First-principles data

When Heusler Ru2MnGa (space group Fm-3m) is calculated with HSEsol, the Mn spin moment is 3.49 μ_B.